Compound & Space group & Case & Functional & Calculated band gap [eV] \\
\hline
monoclinic InGaSe$_3$ & P2$_1$/m, #11 & - & r2SCAN+rVV10 & 1.5 \\
rhombohedral ThOHCl & R$\bar{3}$m, #166 & - & RS-DDH & 5.9 \\
monoclinic Tl$_3$BiPo & P2$_1$/m, #11 & - & r2SCAN+rVV10 & 0.0 \\
orthorhombic Y$_6$GaAl$_5$ & Cmmm, #65 & - & r2SCAN meta-GGA & 0.0 \\
tetragonal La$_3$V$_2$N$_6$ & I4/mmm, #139 & - & r2SCAN meta-GGA & 0.0 \\
monoclinic TlMnNpS$_4$ & P2$_1$/m, #11 & - & HSE06 hybrid DFT & 0.3 \\
rhombohedral Ca$_2$SnBr$_6$ & R$\bar{3}$m, #166 & - & HSE06 hybrid DFT & 3.0 \\
C10H4Cl2N2S & P-1 & at 3 GPa & PBEsol+D3(BJ) & 1.3 \\
Y2GeSe & I41/amd & - & r2SCAN+rVV10 & 0.0 \\
As$_{0.533}$Bi$_{1.467}$Te$_3$ & R$\bar{3}$m, #166 & chemically disordered alloy & HSE06 hybrid DFT & 0.8 \\
monoclinic LaTaO$_4$ & P2$_1$/c, #14 & - & B3LYP & 5.3 \\
tetragonal Li$_2$Te & P4/nmm, #129 & - & HSE06 hybrid DFT & 2.7 \\